DFT results

formula  space group  case  functional  remark  result
LiCaYBr6  P-31c, No. 163  Zr substituting for Y, at the allowed chemical potentials that minimize its formation energy  r2SCAN+rVV10 with HSE06 band edges  -  formation energy in the +1 charge state with the Fermi level at the valence band maximum -2.45 eV; formation energy in the 0 charge state with the Fermi level at the valence band maximum 0.58 eV; formation energy in the -1 charge state with the Fermi level at the valence band maximum 4.94 eV
GaAl2P3  Cc  Ga vacancy, in the growth that favours it most  r2SCAN with HSE06 band edges  further charges may be stable  formation energy in the 0 charge state with the Fermi level at the valence band maximum 4.20 eV; formation energy in the -1 charge state with the Fermi level at the valence band maximum 4.74 eV; formation energy in the -2 charge state with the Fermi level at the valence band maximum 6.03 eV; formation energy in the -3 charge state with the Fermi level at the valence band maximum 7.81 eV
Ca5MgTe6  C2/m, No. 12  F substituting for Te, Wyckoff position 4i (0.26, 0, 0.74), at the chemical potential limit that most favours the defect  r2SCAN+rVV10 with HSE06 band edges  -  formation energy in the +1 charge state with the Fermi level at the valence band maximum 0.31 eV; formation energy in the 0 charge state with the Fermi level at the valence band maximum 2.40 eV; formation energy in the -1 charge state with the Fermi level at the valence band maximum 4.57 eV
Hf3ZrO8  P-1, No. 2  Dy substituting for Zr, at the allowed chemical potentials that minimize its formation energy  r2SCAN with HSE06 band edges  -  formation energy in the +1 charge state with the Fermi level at the valence band maximum 1.31 eV; formation energy in the 0 charge state with the Fermi level at the valence band maximum 1.90 eV; formation energy in the -1 charge state with the Fermi level at the valence band maximum 2.66 eV
Ca2Ti3O8  C2/m, No. 12  Ti-site vacancy, Wyck. 4h, x/a = 0, y/b = 0.27, z/c = 0.5, allowed chemical potentials that minimize the defect's E_f  r2SCAN with HSE06 band edges  -  formation energy in the +4 charge state with the Fermi level at the valence band maximum 1.05 eV; formation energy in the +3 charge state with the Fermi level at the valence band maximum 1.65 eV; formation energy in the +1 charge state with the Fermi level at the valence band maximum 4.19 eV; formation energy in the 0 charge state with the Fermi level at the valence band maximum 5.55 eV; formation energy in the -1 charge state with the Fermi level at the valence band maximum 6.71 eV; formation energy in the -3 charge state with the Fermi level at the valence band maximum 11.12 eV
Sr3CaO4  Cmmm, No. 65  vanadium substituting for Ca, at the allowed chemical potentials that minimize its formation energy  r2SCAN with HSE06 band edges  -  formation energy in the +3 charge state with the Fermi level at the valence band maximum -5.98 eV; formation energy in the +2 charge state with the Fermi level at the valence band maximum -4.19 eV; formation energy in the +1 charge state with the Fermi level at the valence band maximum -1.68 eV; formation energy in the 0 charge state with the Fermi level at the valence band maximum 1.31 eV
BaYCuSe3  Cmcm, No. 63  Y-site vacancy, at the allowed chemical potentials that minimize its formation energy  r2SCAN+rVV10 with HSE06 band edges  -  formation energy in the +1 charge state with the Fermi level at the valence band maximum 2.50 eV; formation energy in the -3 charge state with the Fermi level at the valence band maximum 4.07 eV
Li3BO3  P21/c, No. 14  Co substituting for Li, 4e (0.01, 0.23, 0.48), under optimal growth conditions for forming this defect  r2SCAN with HSE06 band edges  -  formation energy in the +3 charge state with the Fermi level at the valence band maximum -2.10 eV; formation energy in the +2 charge state with the Fermi level at the valence band maximum -2.58 eV; formation energy in the +1 charge state with the Fermi level at the valence band maximum -1.85 eV; formation energy in the 0 charge state with the Fermi level at the valence band maximum 1.89 eV; formation energy in the -1 charge state with the Fermi level at the valence band maximum 7.46 eV; formation energy in the -2 charge state with the Fermi level at the valence band maximum 14.10 eV
Nb2NiRuSn2  I-42d, No. 122  As substituting for Sn, at the allowed chemical potentials that minimize its formation energy  r2SCAN with HSE06 band edges  further charges may be stable  formation energy in the +1 charge state with the Fermi level at the valence band maximum -0.05 eV; formation energy in the 0 charge state with the Fermi level at the valence band maximum 0.51 eV
Zr2N2Se  P63/mmc, No. 194  O substituting for N, at the allowed chemical potentials that minimize its formation energy  r2SCAN with HSE06 band edges  further charges may be stable; Its formation energy is below zero at every Fermi level, so either the crystal takes up this defect in bulk, or a competing phase that would limit it isn't listed  formation energy in the +1 charge state with the Fermi level at the valence band maximum -1.44 eV
BaZrN2  P4/nmm  interstitial H, in the growth that favours it most  r2SCAN with HSE06 band edges  -  formation energy in the +1 charge state with the Fermi level at the valence band maximum -0.86 eV; formation energy in the -1 charge state with the Fermi level at the valence band maximum 3.00 eV
monoclinic As2Se3  P21/c, No. 14  Br substituting for Se, 4e (0.13, 0.62, 0.6), under optimal growth conditions for forming this defect  r2SCAN+rVV10 with HSE06 band edges  -  formation energy in the +1 charge state with the Fermi level at the valence band maximum 0.37 eV; formation energy in the 0 charge state with the Fermi level at the valence band maximum 1.40 eV; formation energy in the -1 charge state with the Fermi level at the valence band maximum 2.92 eV
La4Si2O7S3  I41/amd, No. 141  La-site vacancy, Wyck. 16h, x/a = 0, y/b = 0.01, z/c = 0.34, allowed chemical potentials that minimize the defect's E_f  r2SCAN with HSE06 band edges  -  formation energy in the +1 charge state with the Fermi level at the valence band maximum 1.83 eV; formation energy in the 0 charge state with the Fermi level at the valence band maximum 3.33 eV; formation energy in the -1 charge state with the Fermi level at the valence band maximum 3.98 eV; formation energy in the -2 charge state with the Fermi level at the valence band maximum 4.66 eV; formation energy in the -3 charge state with the Fermi level at the valence band maximum 5.89 eV
LaZnSbO  P4/nmm, No. 129  O-site vacancy, at the allowed chemical potentials that minimize its formation energy  r2SCAN with HSE06 band edges  further charges may be stable  formation energy in the +2 charge state with the Fermi level at the valence band maximum 1.49 eV; formation energy in the +1 charge state with the Fermi level at the valence band maximum 1.01 eV
BiSiTe3  R-3, No. 148  Si-site vacancy, at the allowed chemical potentials that minimize its formation energy  r2SCAN+rVV10 with HSE06 band edges  further charges may be stable  formation energy in the +2 charge state with the Fermi level at the valence band maximum 1.63 eV; formation energy in the +1 charge state with the Fermi level at the valence band maximum 1.30 eV; formation energy in the 0 charge state with the Fermi level at the valence band maximum 1.37 eV; formation energy in the -2 charge state with the Fermi level at the valence band maximum 1.76 eV; formation energy in the -3 charge state with the Fermi level at the valence band maximum 2.81 eV; formation energy in the -4 charge state with the Fermi level at the valence band maximum 4.04 eV
MgBe2S3  Cc, No. 9  S-site vacancy, 4a site at x = 0.36, y = 0.23, z = 0.63, growth conditions giving the lowest defect formation energy  r2SCAN with HSE06 band edges  further charges may be stable  formation energy in the +2 charge state with the Fermi level at the valence band maximum -2.21 eV; formation energy in the +1 charge state with the Fermi level at the valence band maximum -0.02 eV; formation energy in the 0 charge state with the Fermi level at the valence band maximum 2.55 eV; formation energy in the -1 charge state with the Fermi level at the valence band maximum 6.74 eV; formation energy in the -2 charge state with the Fermi level at the valence band maximum 11.05 eV
ScO2  C2/m, No. 12  F substituting for O, 4i site at (0.14, 0, 0.85), in equilibrium with the host's decomposition products  r2SCAN with HSE06 band edges  further charges may be stable  formation energy in the +1 charge state with the Fermi level at the valence band maximum -0.79 eV
YMgInS4  Imma, No. 74  In-on-Mg antisite defect, at the allowed chemical potentials that minimize its formation energy  r2SCAN with HSE06 band edges  further charges may be stable  formation energy in the +1 charge state with the Fermi level at the valence band maximum -1.75 eV; formation energy in the 0 charge state with the Fermi level at the valence band maximum -0.05 eV
Cu4CdZnSn2S8  P-42m  Li on Zn's site, in the growth that favours it most  r2SCAN with HSE06 band edges  -  formation energy in the 0 charge state with the Fermi level at the valence band maximum 0.73 eV; formation energy in the -1 charge state with the Fermi level at the valence band maximum 0.80 eV
SrMg2S3  P-3m1, No. 164  Ni substituting for Mg, at the allowed chemical potentials that minimize its formation energy  r2SCAN with HSE06 band edges  -  formation energy in the +2 charge state with the Fermi level at the valence band maximum -0.22 eV; formation energy in the +1 charge state with the Fermi level at the valence band maximum 0.09 eV; formation energy in the 0 charge state with the Fermi level at the valence band maximum 0.64 eV; formation energy in the -1 charge state with the Fermi level at the valence band maximum 3.06 eV; formation energy in the -2 charge state with the Fermi level at the valence band maximum 6.19 eV
zinc-blende InP  F-43m  Sr on In's site, in the growth that favours it most  r2SCAN+rVV10 with HSE06 band edges  -  formation energy in the +1 charge state with the Fermi level at the valence band maximum 2.38 eV; formation energy in the 0 charge state with the Fermi level at the valence band maximum 2.57 eV; formation energy in the -1 charge state with the Fermi level at the valence band maximum 3.04 eV
orthorhombic LaInO3  -  La-on-In antisite defect, at the allowed chemical potentials that minimize its formation energy  r2SCAN with HSE06 band edges  -  formation energy in the +2 charge state with the Fermi level at the valence band maximum 0.99 eV; formation energy in the 0 charge state with the Fermi level at the valence band maximum 1.17 eV
CdZn3Se4  P-43m, No. 215  H interstitial defect, at the allowed chemical potentials that minimize its formation energy  r2SCAN with HSE06 band edges  -  formation energy in the +1 charge state with the Fermi level at the valence band maximum 0.72 eV; formation energy in the -1 charge state with the Fermi level at the valence band maximum 3.96 eV
Sr2TaN3  Cmc21, No. 36  C substituting for N, 4a site at x = 0, y = 0.39, z = 0.13, growth conditions giving the lowest defect formation energy  r2SCAN with HSE06 band edges  -  formation energy in the +1 charge state with the Fermi level at the valence band maximum 1.56 eV; formation energy in the 0 charge state with the Fermi level at the valence band maximum 1.76 eV; formation energy in the -1 charge state with the Fermi level at the valence band maximum 3.24 eV
Ga3AlSb4  P-43m  Si on Ga's site, in the growth that favours it most  r2SCAN+rVV10 with HSE06 band edges  -  formation energy in the +1 charge state with the Fermi level at the valence band maximum 0.28 eV; formation energy in the 0 charge state with the Fermi level at the valence band maximum 1.33 eV; formation energy in the -1 charge state with the Fermi level at the valence band maximum 2.81 eV
BiIn3S4  Cc, No. 9  S-on-In antisite defect, 4a site at x = 0.03, y = 0.39, z = 0.78, growth conditions giving the lowest defect formation energy  r2SCAN+rVV10 with HSE06 band edges  further charges may be stable  formation energy in the +3 charge state with the Fermi level at the valence band maximum 0.53 eV; formation energy in the +2 charge state with the Fermi level at the valence band maximum 1.16 eV; formation energy in the +1 charge state with the Fermi level at the valence band maximum 1.34 eV
MgZnSe2  P-4m2, No. 115  Er substituting for Zn, at the allowed chemical potentials that minimize its formation energy  r2SCAN+rVV10 with HSE06 band edges  further charges may be stable  formation energy in the +1 charge state with the Fermi level at the valence band maximum -0.72 eV; formation energy in the 0 charge state with the Fermi level at the valence band maximum 2.18 eV; formation energy in the -1 charge state with the Fermi level at the valence band maximum 5.18 eV
PdF4  Fdd2, No. 43  O substituting for F, 16b (0.11, 0.09, 0.26), μi set by the competing phases the host would decompose into  r2SCAN with HSE06 band edges  -  formation energy in the +1 charge state with the Fermi level at the valence band maximum 1.76 eV; formation energy in the 0 charge state with the Fermi level at the valence band maximum 2.29 eV; formation energy in the -1 charge state with the Fermi level at the valence band maximum 4.88 eV
Al2CS  P-4m2, No. 115  C-site vacancy, at the allowed chemical potentials that minimize its formation energy  r2SCAN with HSE06 band edges  further charges may be stable  formation energy in the +4 charge state with the Fermi level at the valence band maximum -0.89 eV; formation energy in the +3 charge state with the Fermi level at the valence band maximum -0.62 eV; formation energy in the +2 charge state with the Fermi level at the valence band maximum -0.57 eV
KNaLaNbO5  P4/nmm, No. 129  Na-on-K antisite defect, at the allowed chemical potentials that minimize its formation energy  r2SCAN with HSE06 band edges  further charges may be stable  formation energy in the 0 charge state with the Fermi level at the valence band maximum 0.39 eV
scheelite-type ScVO4  I41/a, No. 88  Zr substituting for Sc, at the allowed chemical potentials that minimize its formation energy  r2SCAN with HSE06 band edges  further charges may be stable  formation energy in the +1 charge state with the Fermi level at the valence band maximum -2.80 eV
La2WO6  Pmn21  F on O's site, site 2a at 0 0.01 0.54, in the growth that favours it most  r2SCAN with HSE06 band edges  further charges may be stable  formation energy in the +1 charge state with the Fermi level at the valence band maximum -3.42 eV; formation energy in the 0 charge state with the Fermi level at the valence band maximum 0.10 eV